## Gd2Co7-type Y<sub>2</sub>Ni<sub>7</sub>
r2SCAN results
unit-cell volume (hexagonal axes, Z = 6): 745.7 Å³

## MgZn<sub>2</sub>P<sub>2</sub> (P-3m1)
r2SCAN results
conventional cell volume (Z = 1): 86.15 Å³

## MgAl<sub>2</sub>V<sub>3</sub>O<sub>8</sub> (R-3m)
r2SCAN results
volume of the conventional unit cell (hexagonal axes, 42 atoms): 416.6 Å³
volume per atom: 9.920 Å³

## Zn<sub>3</sub>SeTe<sub>2</sub> (P6<sub>3</sub>mc)
Stillinger-Weber (force field) results
conventional cell volume (Z = 2): 317.8 Å³

## Ti11Pt3B12C4 (P-3m1)
r2SCAN results
unit cell volume: 298.5 Å³
number of formula units Z: 1

## BaCdS<sub>2</sub> (Pnma)
r2SCAN results
cell volume (Z = 4): 437.0 Å³

## Y<sub>4</sub>SiPTeSe (P2/m)
r2SCAN results
unit-cell volume (Z = 1): 203.7 Å³

## Rb2InBiIBr5 (P1)
PET-OMat-S (machine-learned potential) results
volume of the conventional unit cell (10 atoms): 434.4 Å³

## ScTcBe<sub>2</sub> (Fm-3m)
r2SCAN results
unit-cell volume (16 atoms): 204.5 Å³

## HfNb<sub>3</sub>Pt<sub>8</sub> (Immm)
PBEsol results
unit cell volume (Z = 2): 388.1 Å³
volume per atom: 16.17 Å³

## 2MC-Sb<sub>5</sub>O<sub>7</sub>I
HSE06 results
unit-cell volume (Z = 4): 1080 Å³
volume per atom: 20.76 Å³

## GeSi3 (P-4m2)
PBEsol results
unit-cell volume: 83.05 Å³
number of formula units Z: 1

## Sc3Cu2Zn (P4/mmm)
HSE06 results
unit-cell volume (6 atoms): 107.5 Å³

## Li4ZrPbO6 (C2)
PBE results
cell volume V (24 atoms): 257.8 Å³

## Ca<sub>5</sub>Te<sub>3</sub>O<sub>14</sub> (Cmce)
r2SCAN results
cell volume V: 1138 Å³
number of atoms in the cell: 88

## Fe<sub>8</sub>Co<sub>2</sub>Si (C2/m)
PET-OMat-S (machine-learned potential) results
volume of the unit cell (Z = 2): 249.4 Å³
volume per atom: 11.34 Å³